Mn3Fe3Si2 [R3m] by DFT (r2SCAN) => highest mode slope 3.5 cm-1/GPa, highest mode Gruneisen parameter 1.36, least Gruneisen parameter of modes from 50 cm-1 1.02, bulk modulus 138 GPa
Bi2Te [P-3m1] by r²SCAN+rVV10 => highest mode slope 1.8 cm-1/GPa, highest mode Gruneisen parameter 0.40, least Gruneisen parameter of modes from 50 cm-1 -0.1, bulk modulus 33 GPa